When Cr1 Fe1 Y2 (R3m, no. 160) is calculated with r²SCAN, the largest spin moment within a sphere is 2.60 μB.
When Al1 Ga2 O6 Sc1 (C2/m, no. 12) is calculated with r²SCAN, the mean electron mass is 0.37 m_e.
We ran r²SCAN on MgSiO3 (Pbca) and found that its isochoric specific heat at 298 K is 0.798 J/(g K).
When Li8HgAl2 (R-3m) is calculated with r²SCAN, the daylight through a 10 nm film is 67 %, the width of hyperbolic range is 0.00 eV and the mean interband ε2 from 800 to 2500 nm is 29.
When Al2 Co1 Ir1 (Fm-3m, no. 225) is calculated with r²SCAN, the net moment is 0.00 μB/atom.
When Fe1 O4 V1 Zn1 (C2/m, no. 12) is calculated with r2SCAN+U, the hole mass (at 3° from the normal to the bc plane) is 1.2 m_e, the hole mass (along b) is 4.7 m_e and the hole mass (at 3° from c) is 5.1 m_e.
We ran r²SCAN on Cu2AlBS4 (I-4) and found that its hole mass (in the ab plane) is 1.6 m_e and its hole mass (along c) is 1.2 m_e.
When Zr15VO32 (P1) is calculated with r2SCAN+U (remark: the magnetic order is undecided), the largest atomic moment is 0.77 μB, the magnetisation is 0.02 T and the lead of parallel spins over the best other order is 0.0 meV per magnetic atom.
When Hf3 Pt12 Zn1 (P4/mmm, no. 123) is calculated with r²SCAN, the volume is 15.8 Å³/atom.
When N substituting for O (NO) in huanzalaite (MgWO4) (at (x, y, z) = (0.28, 0.39, 0.06), Wyckoff 4g) is calculated with r2SCAN with HSE06 band edges (remark: further charges may be stable), the emission width at 300 K (electron capture at charge 0) is 0.71 eV.
When La6SiAs2Se3 (C2/m) is calculated with r2SCAN+rVV10 (remark: metallic, and in good metals electrons carry most of the heat), the bulk over shear modulus is 1.73, the longitudinal sound speed is 4.59 km/s, the transverse sound speed is 2.62 km/s, the mean sound speed is 2.92 km/s, the Debye temperature is 282 K and the minimum lattice thermal conductivity is 0.58 W/(m K).
When Au2 Sb1 Si1 (R-3m, no. 166) is calculated with r²SCAN, the unscreened plasma energy of free electrons is 8.52 eV, the least unscreened plasma energy over polarisations is 7.82 eV, the lowest plasmon is 10.61 eV, the plasmonic quality −ε1/ε2 at 633 nm is 1.2, the sunlight absorbed by an opaque piece is 18 % and the daylight through a 10 nm film is 14 %.